DFT results

Q: What does r²SCAN + SOC give for electrons as charge carriers in CaSn$_{2}$S$_{3}$ (I4/mmm, #139) (remark: The undoped crystal's own electrons and holes change the coefficient by 10 μV/K or more up to 10¹⁹ per cm³ at 600 K and up to 10¹⁹ at 900 K, and the second set's often at heavier doping and lower temperature too. Those values, of which some even have their sign reversed, hang on the gap, and on giving electrons and holes the same relaxation time. r2SCAN usually makes a gap too narrow. HSE06 gives these bands a gap of 0.47 eV)?
A: The highest power factor over relaxation time (300 K) is 12 ×10¹⁰ W/(m K² s), the highest power factor over relaxation time (600 K) is 24 ×10¹⁰ W/(m K² s) and the highest power factor over relaxation time (900 K) is 44 ×10¹⁰ W/(m K² s).

Task: estimate the Stillinger-Weber (force field) result for Cd$_{2}$Zn$_{4}$SeS$_{5}$ (P1, #1) (+2% axial strain in the [001] direction).
Answer: energy relative to the unstrained cell 2.401 meV/atom and uniaxial stress, positive in tension 1.802 GPa

Q: What does DFT (LDA) give for rock-salt GaN (Fm-3m)?
A: The theoretical smallest direct gap is 3.248 eV.
Measurements on GaN (hexagonal, P63mc) find a band gap of 3.4 eV.

Q: What does DFT-r2SCAN give for a (001)-oriented LiAl(SeO$_{4}$)$_{2}$ surface (P-4, #81)?
A: The surface ionization energy is 7.65 eV.

Task: estimate the CHGNet 0.3.0 (machine-learned potential) result for Pb2NiWO6 (C2/m) (remark: without LO-TO splitting).
Answer: highest zone-center phonon frequency 796 cm-1

Task: estimate the r²SCAN+rVV10 result for tetragonal ZnF$_{2}$(100) with a fcc Au(111) overlayer, fit 2 (remark: this method failed a lab check: work of separation).
Answer: work of separation 0.405 J/m²

Task: estimate the DFT-r2SCAN result for CaPt$_{2}$Al$_{3}$ (P6/mmm, #191).
Answer: nearest neighbours (Pt–Al) 2.58 Å and nearest neighbours (Ca–Pt) 3.01 Å

Q: What does DFT-r2SCAN give for Li$_{3}$LaBi$_{2}$ (P-3m1, #164) (for T = 300 K)?
A: The frequency below which heat is carried in 100 nm grains (50%) is 47 cm-1 and the frequency below which heat is carried in 100 nm grains (90%) is 78 cm-1.